Calculated properties

Calculations on HfAg$_{2}$ (P4/nmm) with PBEsol yield a unit-cell volume (6 atoms) of 110.1 Å³.

With MACE-MPA-0 (machine-learned potential), we obtain for NbTiN (P4/nmm) a unit-cell volume (Z = 2) of 77.17 Å³.

Calculations on SrGd3YSi3O13 (P63) with r²SCAN yield a unit-cell volume (Z = 2) of 536.8 Å³ and a volume per atom of 12.78 Å³.

With r²SCAN, we obtain for tungsten silicide (C2/m) a unit-cell volume of 169.9 Å³ and a number of formula units Z of 4.

With SevenNet-0 (machine-learned potential), we obtain for B2 TiPt a unit-cell volume of 32.23 Å³, a number of atoms in the cell of 2 and a volume per atom of 16.12 Å³.

With HSE06, we obtain for Sr2PbTeO6 (C2/m) a unit-cell volume (20 atoms) of 304.8 Å³.

With PBEsol, we obtain for Mg$_{2}$CdZnO$_{4}$ (P4/mmm) a unit-cell volume of 85.30 Å³ and a number of formula units Z of 1.

Calculations on SrPtIn$_{4}$ (Pmma) with r²SCAN yield a unit-cell volume of 297.7 Å³ and a number of atoms in the cell of 12.

With PET-OMat-S (machine-learned potential), we obtain for Ga$_{6}$InAs$_{3}$Sb$_{4}$ (R3m) a unit-cell volume (hexagonal axes) of 1187 Å³ and a number of formula units Z of 3.

Calculations on Ni4In3Sn3Sb2 (R3m) with r²SCAN yield a unit-cell volume (hexagonal axes, Z = 3) of 718.7 Å³ and a volume per atom of 19.96 Å³.

With MACE-MPA-0+D3(BJ) (machine-learned potential), we obtain for cadmium diiodide (R$\bar{3}$m) a unit-cell volume (hexagonal axes, Z = 6) of 634.1 Å³.

With r²SCAN, we obtain for BeZnSi2P4 (Aem2) a unit-cell volume of 570.4 Å³ and a number of atoms in the cell of 32.

With PET-OMat-S (machine-learned potential), we obtain for Rb2CdSnIBr5 (Pmmm) a unit-cell volume (10 atoms) of 390.7 Å³.

Calculations on Ba$_{3}$Hg$_{2}$ (P4/mbm) with r²SCAN yield a unit-cell volume (Z = 2) of 418.6 Å³.

With PET-OMat-S (machine-learned potential), we obtain for Hg$_{2}$ZnSeTe$_{2}$ (P3m1) a unit-cell volume of 194.5 Å³ and a number of atoms in the cell of 6.

With LDA, we obtain for RuC$_{2}$ (Pmmn) a unit-cell volume of 54.49 Å³ and a number of formula units Z of 2.

With vdW-DF2, we obtain for Be$_{3}$Cd$_{3}$SeTe$_{5}$ (P3m1) a unit-cell volume (Z = 1) of 364.7 Å³.

With MS2, we obtain for K$_{2}$Sn$_{2}$S$_{5}$ (C2/c) a unit-cell volume (36 atoms) of 975.2 Å³.

With SevenNet-0 (machine-learned potential), we obtain for GaAl$_{6}$P$_{4}$As$_{3}$ (R3m) a unit-cell volume (hexagonal axes, 42 atoms) of 921.3 Å³.

Calculations on IrSn2 (Fm-3m) with r²SCAN yield a unit-cell volume (12 atoms) of 258.3 Å³ and a volume per atom of 21.52 Å³.

Calculations on Ba$_{3}$PBi (P6$_{3}$/mmc) with PET-OMat-S+D3(BJ) (machine-learned potential) yield a unit-cell volume (10 atoms) of 393.6 Å³.

With MACE-MPA-0 (machine-learned potential), we obtain for CsTlNb$_{2}$O$_{7}$ (P4/mmm) a unit-cell volume (Z = 1) of 184.9 Å³.

With r²SCAN, we obtain for Y$_{5}$ScSe$_{6}$ (C2/m) a unit-cell volume (Z = 2) of 559.7 Å³.

With LAK, we obtain for ZnCdSe$_{2}$ (Cmmm) a unit-cell volume of 452.3 Å³ and a number of formula units Z of 4.

Calculations on Ba$_{3}$CaGe$_{2}$O$_{8}$ (P$\bar{3}$m1) with r²SCAN yield a unit-cell volume of 225.5 Å³ and a number of atoms in the cell of 14.

Calculations on Zn$_{5}$Te$_{4}$Se (I$\bar{4}$) with r2SCAN+rVV10 yield a unit-cell volume of 539.0 Å³, a number of formula units Z of 2 and a volume per atom of 26.95 Å³.

Calculations on La$_{2}$Au$_{6}$Al (P$\bar{3}$m1) with PET-MAD-S 1.6 (machine-learned potential) yield a unit-cell volume of 194.0 Å³, a number of formula units Z of 1 and a volume per atom of 21.55 Å³.

With r²SCAN, we obtain for YMgRh$_{4}$ (F$\bar{4}$3m) a unit-cell volume of 401.8 Å³, a number of formula units Z of 4 and a volume per atom of 16.74 Å³.

Calculations on SbSiSe3 (R-3) with r2SCAN+rVV10 yield a unit-cell volume (hexagonal axes, 30 atoms) of 792.3 Å³ and a volume per atom of 26.41 Å³.

Calculations on CaLa2Ru (R-3m) with MS-PBEl yield a unit-cell volume (hexagonal axes) of 437.9 Å³, a number of atoms in the cell of 12 and a volume per atom of 36.49 Å³.

With PET-OMAD-S (machine-learned potential), we obtain for B4N3As (P3m1) a unit-cell volume (Z = 1) of 60.01 Å³.

Calculations on Zn$_{3}$PAs (P$\bar{6}$m2) with SevenNet-l3i5 (machine-learned potential) yield a unit-cell volume (Z = 1) of 103.0 Å³.